Calculated properties

Q: What does r²SCAN with HSE06's opening give for an a-SiO2/mostly crystalline HfO2 interface with a 75/25 Sr/Zr mixed-oxide layer (remark: a learned potential made the glass)?
A: The computed slab band-gap energy is 4.843 eV.